DFT results

Re2CoAl3 (P4/mmm) / PBEsol+DMFT / electronic heat capacity coefficient γ: 12.198 mJ/(mol K²)
La2YMgN (P4/mmm) / r²SCAN+rVV10 / energy above hull: 108 meV/atom / cohesive energy: 4.64 eV/atom / states at Fermi level: 0.83 per eV per atom / unenhanced Sommerfeld coefficient: 9.80 mJ/(mol K²) / density: 5.16 g/cm³
ZrCu4Zn5 (P4/mmm) / r2SCAN meta-GGA / energy above hull: 50 meV/atom / cohesive energy: 3.00 eV/atom / states at Fermi level: 0.37 per eV per atom / unenhanced Sommerfeld coefficient: 8.7 mJ/(mol K²) / density: 8.21 g/cm³
LuY3O6 (C2) / r2SCAN meta-GGA / vibrational entropy (50 K): 11 J/(mol K) / vibrational entropy (100 K): 46 J/(mol K) / vibrational entropy (200 K): 130 J/(mol K) / vibrational entropy (298 K): 203 J/(mol K) / vibrational entropy (600 K): 358 J/(mol K) / vibrational entropy (1000 K): 481 J/(mol K)
KCrV2O7 (P2/c) / r²SCAN+U / vibrational entropy (50 K): 12 J/(mol K) / vibrational entropy (100 K): 47 J/(mol K) / vibrational entropy (200 K): 130 J/(mol K) / vibrational entropy (298 K): 201 J/(mol K) / vibrational entropy (600 K): 360 J/(mol K) / vibrational entropy (1000 K): 492 J/(mol K)
Zr2Ti2C3 (C2/m) / r²SCAN+DMFT at 600 K with a fixed double counting / magnetic ions' share of the states at the poorer edge of the gap by DMFT, taken as 0 if there is no gap or a wide band sets it: 0.00 % / electronic heat capacity coefficient by DMFT: 6.65 mJ/(mol K²)
TiCrP (P-62m) / PBEsol+DMFT / electronic heat capacity coefficient γ: 5.043 mJ/(mol K²)
niobium (Nb) (Fddd), under 9 GPa pressure / PBEsol+DMFT / electronic heat capacity coefficient γ: 2.703 mJ/(mol K²); vs measured: Nb (Im-3m) at ambient pressure: Sommerfeld coefficient 7.8 mJ/(mol K²) (normal state, critically selected value, low-temperature calorimetry)
Tl3CoBr6 (Cmc21) / r²SCAN+U+rVV10 / energy above hull: 99 meV/atom / states at Fermi level: 0.59 per eV per atom / unenhanced Sommerfeld coefficient: 13.8 mJ/(mol K²) / density: 5.68 g/cm³ / formation energy with spin-orbit coupling: -0.661 eV/atom
Ti4Ni3Ga (R-3m) / r2SCAN meta-GGA / energy above hull: 70 meV/atom / cohesive energy: 4.82 eV/atom / states at Fermi level: 1.09 per eV per atom / unenhanced Sommerfeld coefficient: 20.56 mJ/(mol K²) / density: 6.49 g/cm³
Tm3Au3Sb4 (I-43d) / r2SCAN meta-GGA / isochoric heat capacity (50 K): 133 J/(mol K) / isochoric heat capacity (100 K): 206 J/(mol K) / isochoric heat capacity (200 K): 237 J/(mol K) / isochoric heat capacity (298 K): 244 J/(mol K) / isochoric heat capacity (600 K): 248 J/(mol K) / isochoric heat capacity (1000 K): 249 J/(mol K)
Mn4OF6 (P42/nmc) / r²SCAN+U / vibrational entropy (50 K): 16 J/(mol K) / vibrational entropy (100 K): 72 J/(mol K) / vibrational entropy (200 K): 187 J/(mol K) / vibrational entropy (298 K): 277 J/(mol K) / vibrational entropy (600 K): 454 J/(mol K) / vibrational entropy (1000 K): 592 J/(mol K)
Ti2Al2C3 (C2/m) / PBEsol+DMFT / electronic heat capacity coefficient γ: 6.489 mJ/(mol K²)
Rb3NaSc2Cl9 (P-3m1) / r²SCAN+rVV10 / energy above hull: 19 meV/atom / cohesive energy: 3.97 eV/atom / states at Fermi level: 0.27 per eV per atom / unenhanced Sommerfeld coefficient: 9.8 mJ/(mol K²) / density: 2.83 g/cm³
Ba2PtIn3 (Cm) / r2SCAN meta-GGA / energy above hull: 48 meV/atom / cohesive energy: 3.52 eV/atom / states at Fermi level: 0.31 per eV per atom / unenhanced Sommerfeld coefficient: 4.38 mJ/(mol K²) / density: 7.34 g/cm³ / formation energy with spin-orbit coupling: -0.682 eV/atom
YFe2Al10 (Cmcm) / r2SCAN meta-GGA / energy above hull: 0.0 meV/atom / cohesive energy: 4.10 eV/atom / states at Fermi level: 0.28 per eV per atom / unenhanced Sommerfeld coefficient: 8.7 mJ/(mol K²) / density: 3.91 g/cm³
fluoride garnet Na3Li3In2F12 / r2SCAN meta-GGA / vibrational entropy (50 K): 40 J/(mol K) / vibrational entropy (100 K): 142 J/(mol K) / vibrational entropy (200 K): 340 J/(mol K) / vibrational entropy (298 K): 498 J/(mol K) / vibrational entropy (600 K): 814 J/(mol K) / vibrational entropy (1000 K): 1062 J/(mol K)
IrRu3 (P63/mmc) / r2SCAN meta-GGA / mean linear thermal expansion coefficient at 300 K: 5.967 10⁻⁶/K / mean Grüneisen parameter at 300 K: 2.195 / heat capacity at constant pressure at 300 K: 96.04 J/(mol K) / entropy at 298.15 K: 117.32 J/(mol K)
TiNbCAs (P-6m2) / r2SCAN meta-GGA / cohesive energy: 6.31 eV/atom / states at Fermi level: 0.24 per eV per atom / unenhanced Sommerfeld coefficient: 2.28 mJ/(mol K²) / density: 6.87 g/cm³
B1 cadmium oxide (CdO) / r2SCAN meta-GGA / mean linear thermal expansion coefficient at 300 K: 11.59 10⁻⁶/K / mean Grüneisen parameter at 300 K: 1.871 / heat capacity at constant pressure at 300 K: 45.10 J/(mol K) / entropy at 298.15 K: 55.28 J/(mol K); vs measured: linear thermal expansion coefficient 14 10⁻⁶/K (NaCl type, 300 to 770 K, dilatometer), heat capacity 44.7 J/(mol K) (298 K), standard entropy 54.8 J/(mol K) (fcc, 298 K)
DyCrTeO6 (P-31c) / r²SCAN+U / vibrational entropy (50 K): 9.9 J/(mol K) / vibrational entropy (100 K): 36.9 J/(mol K) / vibrational entropy (200 K): 99.0 J/(mol K) / vibrational entropy (298 K): 156.6 J/(mol K) / vibrational entropy (600 K): 287.1 J/(mol K) / vibrational entropy (1000 K): 395.1 J/(mol K)
TiVGe (I4/mmm) / PBEsol+DMFT / electronic heat capacity coefficient γ: 4.932 mJ/(mol K²)
Zr5AgSb3 (P63/mcm) / r2SCAN meta-GGA / isochoric heat capacity (50 K): 73.8 J/(mol K) / isochoric heat capacity (100 K): 157.5 J/(mol K) / isochoric heat capacity (200 K): 204.3 J/(mol K) / isochoric heat capacity (298 K): 215.1 J/(mol K) / isochoric heat capacity (600 K): 222.3 J/(mol K) / isochoric heat capacity (1000 K): 223.2 J/(mol K)
Y5SiTe5 (C2/m) / r²SCAN+rVV10 / energy above hull: 0.0 meV/atom / cohesive energy: 5.11 eV/atom / states at Fermi level: 0.22 per eV per atom / unenhanced Sommerfeld coefficient: 5.8 mJ/(mol K²) / density: 5.48 g/cm³ / formation energy with spin-orbit coupling: -1.555 eV/atom
Sr2ScPt3Ge4 (P-4m2) / r2SCAN meta-GGA / energy above hull: 100 meV/atom / cohesive energy: 4.88 eV/atom / states at Fermi level: 0.46 per eV per atom / unenhanced Sommerfeld coefficient: 10.8 mJ/(mol K²) / density: 8.86 g/cm³ / formation energy with spin-orbit coupling: -0.849 eV/atom
BaPd2Si (P63/mmc) / PBEsol+DMFT / electronic heat capacity coefficient γ: 5.220 mJ/(mol K²)
VNiPd (Pmmm) / r2SCAN meta-GGA / energy above hull: 49 meV/atom / cohesive energy: 4.70 eV/atom / states at Fermi level: 0.70 per eV per atom / unenhanced Sommerfeld coefficient: 4.98 mJ/(mol K²) / density: 9.34 g/cm³
SrAg4Ge2 (Cmmm) / r2SCAN meta-GGA / energy above hull: 35 meV/atom / cohesive energy: 3.23 eV/atom / states at Fermi level: 0.33 per eV per atom / unenhanced Sommerfeld coefficient: 5.46 mJ/(mol K²) / density: 7.74 g/cm³
La2AgAu4Zn3 (P-4m2) / r2SCAN meta-GGA / energy above hull: 45 meV/atom / cohesive energy: 3.44 eV/atom / states at Fermi level: 0.58 per eV per atom / unenhanced Sommerfeld coefficient: 13.6 mJ/(mol K²) / density: 10.78 g/cm³ / formation energy with spin-orbit coupling: -0.575 eV/atom
Pd2Te (Pnma) / r²SCAN+rVV10, harmonic, at constant volume / harmonic heat capacity at 298 K by r2SCAN: 72.6 J/(mol K)
DyPdGe (Imm2) / r2SCAN meta-GGA / energy above hull: 0.0 meV/atom / states at Fermi level: 0.36 per eV per atom / unenhanced Sommerfeld coefficient: 2.58 mJ/(mol K²) / density: 9.80 g/cm³
dolomite-type MgSn(BO3)2 / harmonic phonons in HSE06 (as a correction to r²SCAN's) / vibrational entropy at 298 K by HSE06: 128 J/(mol K) / harmonic heat capacity at 298 K by HSE06: 151 J/(mol K) / ratio of the lowest phonon gap's upper edge to its lower (1 if there is no gap) by HSE06: 1.33 / highest phonon at Γ without the LO shift by HSE06: 1267 cm⁻¹ / most imaginary phonon (negative, or 0 if there is none) by HSE06: 0 cm⁻¹ / lowest optical phonon at Γ (negative if imaginary) by HSE06: 220 cm⁻¹